Computed values

Task: estimate the MACE-MPA-0 (machine-learned potential) result for tetragonal LaNi$_2$Ge$_2$ (I4/mmm).
Answer: volume of the unit cell 175.4 Å³ and number of formula units Z 2

Task: estimate the vdW-DF3-opt2 result for trigonal ZnGeTe (P3m1).
Answer: conventional cell volume 67.87 Å³ and number of formula units Z 1

Task: estimate the WC result for AuMg3 (P63/mmc).
Answer: cell volume (8 atoms) 150.8 Å³

Task: estimate the EAM (force field) result for trigonal Ta$_4$W$_5$ (P$\bar{3}$m1).
Answer: unit cell volume (9 atoms) 150.2 Å³

Q: What does r²SCAN give for orthorhombic TaWCu$_2$Rh$_2$ (Imm2)?
A: The volume of the unit cell (Z = 2) is 168.1 Å³.

Task: estimate the HSE result for CaPtFeSi2 (I-4m2).
Answer: cell volume 159.9 Å³, number of atoms in the cell 10 and volume per atom 15.99 Å³

Q: What does r²SCAN give for SrAlSn3 (I4mm)?
A: The volume of the unit cell (10 atoms) is 287.3 Å³.

Task: estimate the r²SCAN result for orthorhombic Nb$_2$Mo$_2$C$_3$ (Cmmm).
Answer: cell volume V 166.3 Å³ and number of atoms in the cell 14